Calculated properties

PET-MAD-S 1.6 (machine-learned potential) predicts that 2H-CuInO2 (space group P63/mmc) has a conventional cell volume of 109.2 Å³ and a number of atoms in the cell of 8.
DFT (r2SCAN) predicts that monoclinic Sn<sub>2</sub>SiSe<sub>3</sub>S (space group Cm, no. 8) has a conventional cell volume (Z = 2) of 426.1 Å³.
N12 gives Sr2RhAl (space group R3m) a unit cell volume (hexagonal axes, 12 atoms) of 380.6 Å³.
DFT-PBEsol predicts that orthorhombic Ba<sub>3</sub>CaSbTe<sub>2</sub>Cl (space group Immm, no. 71) has a unit-cell volume of 606.9 Å³ and a number of formula units Z of 2.
LC-ωPBE gives cubic RbPbIrH<sub>6</sub> (space group F-43m, no. 216) a conventional cell volume (Z = 4) of 480.6 Å³.
DFT (r2SCAN) predicts that Rb3TbF6 (space group I4/mmm) has a volume of the unit cell of 475.6 Å³ and a number of atoms in the cell of 20.
TM gives hexagonal KCdSb (space group P6<sub>3</sub>/mmc, no. 194) a conventional cell volume of 195.6 Å³ and a number of atoms in the cell of 6.
hybrid DFT (HSE06) gives orthorhombic Ta<sub>2</sub>ZnAl (space group Amm2, no. 38) a volume of the unit cell (8 atoms) of 130.7 Å³.
HSEsol gives Na2Be2AsP (space group Pmma) a volume of the unit cell (12 atoms) of 194.2 Å³.
DFT (r2SCAN) gives orthorhombic K<sub>2</sub>YbMoO<sub>4</sub>(PO<sub>4</sub>) (space group Ibca, no. 73) a unit cell volume of 1615 Å³ and a number of atoms in the cell of 104.
DFT-PBEsol gives orthorhombic ordered Mg<sub>0.25</sub>Cd<sub>0.75</sub>S<sub>0.75</sub>Se<sub>0.25</sub> (space group Fmm2, no. 42) a conventional cell volume (64 atoms) of 1276 Å³.
rev-vdW-DF2 gives MoReS2Te2 (space group Pmn21) a cell volume V of 258.3 Å³ and a number of formula units Z of 2.
DFT (r2SCAN) predicts that AgCuIn2S2Te2 (space group C2) has a cell volume V of 434.8 Å³ and a number of atoms in the cell of 16.
DFT (LDA) gives ScIn2N3 (space group P3m1) a unit cell volume of 88.54 Å³ and a number of formula units Z of 1.
DFT (r2SCAN) gives rhombohedral Ga<sub>4</sub>NP<sub>3</sub> (space group R3m, no. 160) a cell volume (hexagonal axes, 24 atoms) of 431.4 Å³ and a volume per atom of 17.98 Å³.
DFT-PBEsol predicts that MnAl5 (space group P-62m) has a cell volume V of 84.72 Å³, a number of formula units Z of 1 and a volume per atom of 14.12 Å³.
r2SCAN+rVV10 gives trigonal KNaCeCl<sub>6</sub> (space group P-31c, no. 163) a cell volume V of 551.5 Å³ and a number of atoms in the cell of 18.
DFT (r2SCAN) predicts that monoclinic AgAl<sub>6</sub> (space group C2/m, no. 12) has a unit cell volume of 226.7 Å³ and a number of atoms in the cell of 14.
DFT (r2SCAN) gives orthorhombic Ca<sub>2</sub>Pd<sub>2</sub>O<sub>5</sub> (space group Pmc2<sub>1</sub>, no. 26) a cell volume V of 445.3 Å³ and a number of formula units Z of 4.
hybrid DFT (HSE06) predicts that NaLiTiTeO6 (space group R3) has a unit cell volume (hexagonal axes) of 361.7 Å³ and a number of atoms in the cell of 30.
DFT (r2SCAN) predicts that orthorhombic SrCeN<sub>2</sub> (space group Pmmn, no. 59) has a unit cell volume (Z = 2) of 137.5 Å³.
DFT (r2SCAN) predicts that hexagonal Cr<sub>4</sub>TaN<sub>5</sub> (space group P-6m2, no. 187) has a cell volume V (Z = 1) of 92.90 Å³.
EAM (force field) gives orthorhombic Cu<sub>3</sub>Al (space group Pmmn, no. 59) a conventional cell volume (8 atoms) of 99.43 Å³ and a volume per atom of 12.43 Å³.
DFT (r2SCAN) predicts that Ag2Zn2Al (space group C2/c) has a unit-cell volume of 311.2 Å³, a number of atoms in the cell of 20 and a volume per atom of 15.56 Å³.
MACE-MPA-0 (machine-learned potential) gives weberite-type Y<sub>3</sub>TaO<sub>7</sub> (space group C222<sub>1</sub>, no. 20) a unit-cell volume of 602.7 Å³ and a number of formula units Z of 4.
DFT (r2SCAN) predicts that hexagonal LaNi<sub>2</sub>Al<sub>3</sub> (space group P6/mmm, no. 191) has a volume of the unit cell of 100.8 Å³, a number of atoms in the cell of 6 and a volume per atom of 16.80 Å³.
DFT-PBEsol gives cubic ordered Sc<sub>0.75</sub>Al<sub>0.25</sub>N (space group Pm-3m, no. 221) a unit cell volume of 84.52 Å³ and a number of atoms in the cell of 8.
DFT-PBEsol gives CoNi2B (space group Pnma) a unit cell volume (Z = 4) of 145.3 Å³.
DFT-PBE gives cubic Cd<sub>3</sub>ZnSe<sub>4</sub> (space group P-43m, no. 215) a unit-cell volume of 224.8 Å³ and a number of formula units Z of 1.
mBEEF predicts that hexagonal Hf<sub>6</sub>CuGa<sub>2</sub> (space group P-62m, no. 189) has a cell volume V (9 atoms) of 169.5 Å³ and a volume per atom of 18.83 Å³.
r2SCAN+rVV10 predicts that monoclinic Ba<sub>3</sub>Sb<sub>2</sub>S<sub>7</sub> (space group C2/c, no. 15) has a unit cell volume of 2774 Å³ and a number of atoms in the cell of 96.
vdW-DF3-opt2 gives half-Heusler LuPtBi a unit cell volume of 291.1 Å³ and a number of atoms in the cell of 12.